Simulation summary

* LaNi2In [Pmma, No. 51]: r2SCAN density ρ 7.97 g/cm³, cohesive energy 4.33 eV per atom, DOS at EF 0.52 per eV per atom
* AgCa2YSe4 [Cmmm, No. 65]: r2SCAN density ρ 4.87 g/cm³, energy above the lowest-energy combination of other phases 21 meV per atom, cohesive energy 4.52 eV per atom
* La(OH)3·5H2O [Cm, No. 8]: r2SCAN+rVV10 density ρ 2.22 g/cm³, energy above the lowest-energy combination of other phases 26 meV per atom, cohesive energy 3.99 eV per atom
* ScMo2GaB4 [Pmmm, No. 47]: r2SCAN density ρ 6.90 g/cm³, cohesive energy 5.88 eV per atom, DOS at EF 0.496 per eV per atom
* Rb4Na2Pd3H6 [I4/mmm, No. 139]: r2SCAN density ρ 3.82 g/cm³, energy above the lowest-energy combination of other phases 44 meV per atom, cohesive energy 2.35 eV per atom
* Cs3Hf2Cl9 [P6_3/mmc, No. 194]: r2SCAN+rVV10 density ρ 4.31 g/cm³, energy above the lowest-energy combination of other phases 64 meV per atom, cohesive energy 4.23 eV per atom
* NaMnO2 [Cmcm]: r2SCAN+U+rVV10 density ρ 4.26 g/cm³, energy above the lowest-energy combination of other phases 20 meV per atom [experimental value: NaMnO2 (β, Pmmn): density 4.2 g/cm³]
* LuPaRh2 [Amm2, No. 38]: r2SCAN density ρ 12.61 g/cm³, cohesive energy 6.30 eV per atom, DOS at EF 0.771 per eV per atom
* RbAg5Se3 [P4/nbm]: r2SCAN+rVV10 density ρ 7.15 g/cm³, energy above the lowest-energy combination of other phases -2 meV per atom, cohesive energy 3.14 eV per atom, DOS at EF 0.06 per eV per atom
* NaNiIO6 [P312, No. 149]: r2SCAN+U density ρ 4.62 g/cm³
* Aurivillius-phase barium bismuth tantalate [I4/mmm, No. 139]: r2SCAN density ρ 9.18 g/cm³, energy above the lowest-energy combination of other phases 17 meV per atom, cohesive energy 5.99 eV per atom
* TiPtAl2 [Cmcm, No. 63]: r2SCAN density ρ 7.68 g/cm³, energy above the lowest-energy combination of other phases 85 meV per atom, cohesive energy 5.20 eV per atom, DOS at EF 0.37 per eV per atom
* CrTi2O5 [C2/m]: r2SCAN+U density ρ 4.14 g/cm³, energy above the lowest-energy combination of other phases 44 meV per atom, DOS at EF 0.16 per eV per atom
* TlBi2CuSe4 [R3m, No. 160]: r2SCAN+rVV10 density ρ 7.73 g/cm³, energy above the lowest-energy combination of other phases 24 meV per atom, cohesive energy 3.19 eV per atom
* gahnite (zinc aluminate), [001] axis strained uniaxially by +0.8%: PBEsol density ρ 4.575 g/cm³, average nearest-neighbor distance 1.921 Å, shortest O nearest-neighbour distance 1.917 Å, first-shell O bond distance (max.) 1.951 Å, ⟨ε⊥⟩ -0.280 % [experimental value: unstrained ZnAl2O4 (spinel, Fd-3m): density 4.58 g/cm³ (specific gravity)]
* MgThN2 [P63/mmc]: r2SCAN density ρ 8.45 g/cm³, cohesive energy 5.57 eV per atom
* RbSc2O3F [P21/m]: r2SCAN+rVV10 density ρ 3.51 g/cm³, energy above the lowest-energy combination of other phases 145 meV per atom, cohesive energy 6.15 eV per atom
* CsMnCl4 [P4/mbm, No. 127]: r2SCAN+U+rVV10 density ρ 3.04 g/cm³, energy above the lowest-energy combination of other phases 88 meV per atom
* FrFe2F7 [P4/mmm]: r2SCAN+U density ρ 4.82 g/cm³, energy above the lowest-energy combination of other phases 5 meV per atom
* Tl6Co2Cl11 [P1]: r2SCAN+U density ρ 5.34 g/cm³
* KFe2Se2 [C2/m]: r2SCAN density ρ 4.79 g/cm³, energy above the lowest-energy combination of other phases 73 meV per atom, cohesive energy 3.72 eV per atom, DOS at EF 0.19 per eV per atom
* IrGaGe3 [P3_121, No. 152]: r2SCAN density ρ 9.13 g/cm³, cohesive energy 4.49 eV per atom, DOS at EF 0.327 per eV per atom
* MoPt2 [Immm, No. 71]: r2SCAN density ρ 17.81 g/cm³, energy above the lowest-energy combination of other phases -70 meV per atom, cohesive energy 6.05 eV per atom, DOS at EF 0.60 per eV per atom
* NaPdPt [Cmcm, No. 63]: r2SCAN density ρ 10.14 g/cm³, energy above the lowest-energy combination of other phases 50 meV per atom, cohesive energy 3.88 eV per atom, DOS at EF 0.83 per eV per atom